DFT results

## SnCdLi2 (space group F-43m)
r2SCAN meta-GGA results
mean atoms-in-molecules (AIM) basin volume for Li: 4.1 Å3
mean atoms-in-molecules (AIM) basin volume for Cd: 28.8 Å3
mean atoms-in-molecules (AIM) basin volume for Sn: 40.5 Å3

## Al3CoZr (space group Pnma)
r2SCAN meta-GGA results
mean atoms-in-molecules (AIM) basin volume for Zr: 16.9 Å3
mean atoms-in-molecules (AIM) basin volume for Co: 28.9 Å3
mean atoms-in-molecules (AIM) basin volume for Al: 11.1 Å3

## Au2La3N (space group Cmcm)
r2SCAN meta-GGA results
mean atoms-in-molecules (AIM) basin volume for La: 23.5 Å3
mean atoms-in-molecules (AIM) basin volume for Au: 34.6 Å3
mean atoms-in-molecules (AIM) basin volume for N: 17.2 Å3

## V3Co3Ga2 (space group Pn-3m)
r2SCAN meta-GGA results
mean atoms-in-molecules (AIM) basin volume for V: 10.3 Å3
mean atoms-in-molecules (AIM) basin volume for Co: 13.1 Å3
mean atoms-in-molecules (AIM) basin volume for Ga: 13.1 Å3

## BaMgF4 (space group Cmcm)
r2SCAN meta-GGA results
mean atoms-in-molecules (AIM) basin volume for Ba: 23.3 Å3
mean atoms-in-molecules (AIM) basin volume for Mg: 4.4 Å3
mean atoms-in-molecules (AIM) basin volume for F: 14.4 Å3

## Al8Ca3Ba (space group P3m1)
r2SCAN meta-GGA results
mean atoms-in-molecules (AIM) basin volume for Ba: 25.8 Å3
mean atoms-in-molecules (AIM) basin volume for Ca: 14.9 Å3
mean atoms-in-molecules (AIM) basin volume for Al: 24.9 Å3

## Sc3AlO (space group Cmmm)
r2SCAN meta-GGA results
mean atoms-in-molecules (AIM) basin volume for Sc: 13.3 Å3
mean atoms-in-molecules (AIM) basin volume for Al: 33.2 Å3
mean atoms-in-molecules (AIM) basin volume for O: 11.8 Å3

## WC-type niobium mononitride (space group P-6m2)
r2SCAN meta-GGA results
mean atoms-in-molecules (AIM) basin volume for Nb: 11.6 Å3
mean atoms-in-molecules (AIM) basin volume for N: 10.2 Å3

## Ba3SnGe2O8 (space group P-3m1)
r2SCAN meta-GGA results
mean atoms-in-molecules (AIM) basin volume for Ba: 24.6 Å3
mean atoms-in-molecules (AIM) basin volume for Sn: 17.1 Å3
mean atoms-in-molecules (AIM) basin volume for Ge: 8.0 Å3
mean atoms-in-molecules (AIM) basin volume for O: 16.0 Å3

## Rb2MgCdCl6 (space group R-3m)
r2SCAN+rVV10 results
mean atoms-in-molecules (AIM) basin volume for Rb: 28.9 Å3
mean atoms-in-molecules (AIM) basin volume for Mg: 5.4 Å3
mean atoms-in-molecules (AIM) basin volume for Cd: 15.1 Å3
mean atoms-in-molecules (AIM) basin volume for Cl: 31.4 Å3

## PtRuNiU (space group Pmmm)
r2SCAN meta-GGA results
mean atoms-in-molecules (AIM) basin volume for U: 16.7 Å3
mean atoms-in-molecules (AIM) basin volume for Ni: 11.8 Å3
mean atoms-in-molecules (AIM) basin volume for Ru: 15.4 Å3
mean atoms-in-molecules (AIM) basin volume for Pt: 18.3 Å3

## AlSc2CaO (space group P4/mmm)
r2SCAN meta-GGA results
mean atoms-in-molecules (AIM) basin volume for Ca: 13.0 Å3
mean atoms-in-molecules (AIM) basin volume for Sc: 13.6 Å3
mean atoms-in-molecules (AIM) basin volume for Al: 38.4 Å3
mean atoms-in-molecules (AIM) basin volume for O: 12.9 Å3

## AuSc2Si3 (space group Fmmm)
r2SCAN meta-GGA results
mean atoms-in-molecules (AIM) basin volume for Sc: 11.6 Å3
mean atoms-in-molecules (AIM) basin volume for Au: 27.1 Å3
mean atoms-in-molecules (AIM) basin volume for Si: 18.6 Å3

## NiSiAsP2 (space group Cm)
r2SCAN meta-GGA results
mean atoms-in-molecules (AIM) basin volume for Ni: 11.7 Å3
mean atoms-in-molecules (AIM) basin volume for Si: 11.9 Å3
mean atoms-in-molecules (AIM) basin volume for As: 20.0 Å3
mean atoms-in-molecules (AIM) basin volume for P: 18.9 Å3

## Dy4BIBr4 (space group C2/m)
r2SCAN+rVV10 results
mean atoms-in-molecules (AIM) basin volume for Dy: 17.6 Å3
mean atoms-in-molecules (AIM) basin volume for B: 23.1 Å3
mean atoms-in-molecules (AIM) basin volume for I: 43.5 Å3
mean atoms-in-molecules (AIM) basin volume for Br: 35.0 Å3

## Au10Ag2Ca (space group Fmmm)
r2SCAN meta-GGA results
mean atoms-in-molecules (AIM) basin volume for Ca: 14.4 Å3
mean atoms-in-molecules (AIM) basin volume for Ag: 15.8 Å3
mean atoms-in-molecules (AIM) basin volume for Au: 20.2 Å3

## platinum monogermanide (space group C2/m)
r2SCAN meta-GGA results
mean atoms-in-molecules (AIM) basin volume for Pt: 20.2 Å3
mean atoms-in-molecules (AIM) basin volume for Ge: 13.8 Å3

## AuSc2Se (space group R-3m)
r2SCAN meta-GGA results
mean atoms-in-molecules (AIM) basin volume for Sc: 11.3 Å3
mean atoms-in-molecules (AIM) basin volume for Au: 32.7 Å3
mean atoms-in-molecules (AIM) basin volume for Se: 28.7 Å3

## Ta3Nb2V (space group C2/m)
r2SCAN meta-GGA results
mean atoms-in-molecules (AIM) basin volume for Ta: 18.5 Å3
mean atoms-in-molecules (AIM) basin volume for Nb: 17.8 Å3
mean atoms-in-molecules (AIM) basin volume for V: 13.7 Å3

## C28H26N4O8 (space group P-1)
r2SCAN+rVV10 results
mean atoms-in-molecules (AIM) basin volume for C: 8.9 Å3
mean atoms-in-molecules (AIM) basin volume for H: 5.1 Å3
mean atoms-in-molecules (AIM) basin volume for O: 17.5 Å3
mean atoms-in-molecules (AIM) basin volume for N: 14.5 Å3

## PtCo2La6 (space group P-31m)
r2SCAN+rVV10 results
mean atoms-in-molecules (AIM) basin volume for La: 34.5 Å3
mean atoms-in-molecules (AIM) basin volume for Co: 24.3 Å3
mean atoms-in-molecules (AIM) basin volume for Pt: 34.1 Å3

## Pd4Sr3Si2 (space group C2/m)
r2SCAN meta-GGA results
mean atoms-in-molecules (AIM) basin volume for Sr: 19.7 Å3
mean atoms-in-molecules (AIM) basin volume for Pd: 27.3 Å3
mean atoms-in-molecules (AIM) basin volume for Si: 19.6 Å3

## Zr3O3N2 (space group Cm)
r2SCAN meta-GGA results
mean atoms-in-molecules (AIM) basin volume for Zr: 10.9 Å3
mean atoms-in-molecules (AIM) basin volume for O: 16.3 Å3
mean atoms-in-molecules (AIM) basin volume for N: 16.4 Å3

## Mn2Pd9Al (space group P4/mmm)
r2SCAN meta-GGA results
mean atoms-in-molecules (AIM) basin volume for Mn: 10.8 Å3
mean atoms-in-molecules (AIM) basin volume for Pd: 16.4 Å3
mean atoms-in-molecules (AIM) basin volume for Al: 7.1 Å3